First-principles data

| compound | space group | functional | result |
|---|---|---|---|
| hexagonal La2O3 | P-3m1 | r²SCAN | cell volume (5 atoms) 82.17 Å³ |
| diamond-cubic germanium | - | r2SCAN+rVV10 | cell volume 180.6 Å³; number of atoms in the cell 8 |
| tetragonal copper monoxide (CuO) | No. 131 | r²SCAN | cell volume (Z = 2) 43.18 Å³ |
| orthorhombic ZrRhPdAg | No. 47 | PET-MAD-S 1.6 (machine-learned potential) | cell volume (Z = 1) 65.39 Å³ |
| orthorhombic CuAlTeS | No. 24 | r²SCAN | cell volume (Z = 4) 361.8 Å³ |
| monoclinic In$_2$GaAs$_2$P | No. 8 | r²SCAN | cell volume (12 atoms) 306.6 Å³ |
| rhombohedral BaZrP$_2$ | No. 166 | r²SCAN | cell volume (hexagonal axes, 12 atoms) 299.9 Å³; volume per atom 24.99 Å³ |
| orthorhombic Hf$_2$ZrPt$_3$Al$_3$ | No. 38 | r²SCAN | cell volume 314.1 Å³; number of atoms in the cell 18 |
| triclinic PbSbF$_7$ | No. 2 | r²SCAN | cell volume 253.1 Å³; number of atoms in the cell 18 |
| orthorhombic Ba$_3$IrC | No. 63 | r2SCAN+rVV10 | cell volume (Z = 4) 786.8 Å³; volume per atom 39.34 Å³ |
| orthorhombic BeClF | No. 36 | r2SCANh | cell volume 206.3 Å³; number of atoms in the cell 12 |
| PtSi2 | Pnnm | vdW-DF3-opt2 | cell volume (Z = 2) 96.61 Å³; volume per atom 16.10 Å³ |